First-principles data

1. PdAg3 (I4/mmm): DFT (r2SCAN) unit cell volume 132.8 Å³, number of atoms in the cell 8
2. CaC6 (Pm-3m): DFT (PBEsol) volume of the unit cell 60.09 Å³, number of formula units Z 1, volume per atom 8.585 Å³